First-principles data

[r2SCAN] Gd2CCl (P63/mmc, No. 194): percentage of the positive CTE contribution offset by negative-Grüneisen modes at room temperature (r2SCAN) = 0.00 %, orientationally averaged coefficient of linear thermal expansion α_L at room temperature from fully quasiharmonic r²SCAN calculations = 14.5 ppm/K, E·⟨α_L⟩² (⟨α_L⟩ from r2SCAN at room temperature) = 21.0 J/(m³ K²)
[r2SCAN] ditantalum nitride (Ta2N) (P-31m, No. 162): percentage of the positive CTE contribution offset by negative-Grüneisen modes at room temperature (r2SCAN) = 0.00 %, orientationally averaged coefficient of linear thermal expansion α_L at room temperature from fully quasiharmonic r²SCAN calculations = 5.1 ppm/K [experimental value: Ta2N (P63/mmc): linear thermal expansion coefficient = 5.2 10⁻⁶/K (293 to 1273 K, bulk material)]